Calculated properties

TiMnGaC (#164)
functional: r2SCAN meta-GGA
shear modulus μ: 114 GPa
Young's modulus (Y): 272 GPa
Poisson's ratio ν: 0.20
mass per unit volume: 6.11 g/cc
bulk modulus: 150 GPa
universal elastic anisotropy index: 0.02

C₁₈H₂₀N₈O₂Pt (#2)
functional: r2SCAN+rVV10 shifted to the HSE06 gap
refractive index in the long-wavelength limit: 1.77
high-frequency dielectric constant: 3.13
refractive index at 589 nm: 1.81
static electronic birefringence: 0.260
double refraction for 589 nm light: 0.290
Abbe number: 26

Ti₂Mn₂CoRhSi₂ (#115)
functional: r2SCAN meta-GGA
B/G ratio: 1.67
longitudinal acoustic velocity: 7.67 km/s
shear wave velocity: 4.43 km/s
average elastic wave velocity vm: 4.91 km/s
θD: 639 K
minimum lattice thermal conductivity κ_min: 1.8 W/(m K)

LaScC2 (Pnma)
functional: r2SCAN+rVV10
net spin moment: 0.00 μ_B/atom

Ca₂AgZnN (#11)
functional: r2SCAN meta-GGA
absorptive part ε2 of the interband dielectric function averaged from 800 to 2500 nm: 17

Cs₂Sr(TeO₃)₂ (#166)
functional: HSE06 hybrid DFT
computed band-gap energy: 4.84 eV

PtV₂S₄Se₂ (#12)
functional: HSE06+D3(BJ)
computed band-gap energy: 0.00 eV

Li₇PtO₆ (#146)
functional: r2SCAN meta-GGA
dNN(Li–O): 1.85 Å
dNN(Pt–O): 1.99 Å